tetragonal GaZnCu2 [P4/nmm, No. 129] was studied in r2SCAN, where its unit cell volume (Z = 2) equals 102.8 Å³ and its volume per atom equals 12.85 Å³.